Task: estimate the r²SCAN result for Ga2Al3P2Sb3 in Cm.
Answer: cell volume (20 atoms) 509.1 Å³ and volume per atom 25.46 Å³